DFT results

Q: What does r2SCAN meta-GGA give for Li2CdSiS4 in Pmn21?
A: The electron Fröhlich coupling constant is 0.998, the conduction-band polaron binding energy is 42 meV, the electron polaron mass is 0.37 m₀ and the effective LO phonon energy ħω_LO is 41 meV.

Q: What does r2SCAN meta-GGA give for Mg2P2Zn in P3m1?
A: The electron Fröhlich coupling constant is 0.664, the conduction-band polaron binding energy is 25 meV, the electron polaron mass is 0.30 m₀, the dimensionless Fröhlich hole–phonon coupling constant is 0.961, the hole polaron binding energy is 37 meV and the m_pol (holes) is 0.56 m₀.

Task: estimate the r2SCAN meta-GGA result for BaTaAsO6 in P312.
Answer: electron Fröhlich coupling constant 3.01, conduction-band polaron binding energy 169 meV, electron polaron mass 1.3 m₀, dimensionless Fröhlich hole–phonon coupling constant 4.51, hole polaron binding energy 274 meV and m_pol (holes) 6.4 m₀

Task: estimate the r2SCAN meta-GGA result for Cr2H6In3O14Rb in R-3m.
Answer: electron Fröhlich coupling constant 9.86, dimensionless Fröhlich hole–phonon coupling constant 3.81, hole polaron binding energy 195 meV and effective LO phonon energy ħω_LO 47 meV

Task: estimate the r2SCAN+rVV10 and r2SCAN result for Ba4Br6O in P63mc.
Answer: electron Fröhlich coupling constant 2.58, conduction-band polaron binding energy 62 meV, electron polaron mass 0.60 m₀ and effective LO phonon energy ħω_LO 23 meV

Task: estimate the r2SCAN+rVV10 and r2SCAN result for 3R-molybdenum sulfide selenide in R3m.
Answer: electron Fröhlich coupling constant 0.023, conduction-band polaron binding energy 0.78 meV, electron polaron mass 0.65 m₀, dimensionless Fröhlich hole–phonon coupling constant 0.025, hole polaron binding energy 0.88 meV and m_pol (holes) 0.82 m₀

Q: What does r2SCAN meta-GGA give for AgF6MgY in P42nm?
A: The electron Fröhlich coupling constant is 4.01, the conduction-band polaron binding energy is 201 meV, the electron polaron mass is 1.6 m₀, the dimensionless Fröhlich hole–phonon coupling constant is 16.1 and the effective LO phonon energy ħω_LO is 47 meV.

Task: estimate the r2SCAN+rVV10 and r2SCAN result for BaCa3S4 in P63/mmc.
Answer: electron Fröhlich coupling constant 1.74, conduction-band polaron binding energy 72 meV, electron polaron mass 0.80 m₀, dimensionless Fröhlich hole–phonon coupling constant 1.79, hole polaron binding energy 74 meV and m_pol (holes) 0.84 m₀